Calculated properties

When the (11$\bar{2}$0) surface plane of ZnSe (zinc selenide) [R3m, #160] (8.0 Å thick) is calculated with HSEsol, the calculated energy band gap is 2.98 eV. Measurements on ZnSe (F-43m) find a band gap of 2.7 eV (p-type).
When Fe$_4$Rh$_3$Pt [Pmma, #51] is calculated with r²SCAN, the Fe 3d partial density of states at the Fermi level per eV per Fe atom is 1.06, the Rh 4d partial density of states at the Fermi level per eV per Rh atom is 0.32 and the Pt 5d partial density of states at the Fermi level per eV per Pt atom is 0.28.